- monoclinic sodium terbium hafnium oxide (Na3TbHfO5) (C2/m): r2SCAN formation energy -2.9 eV/atom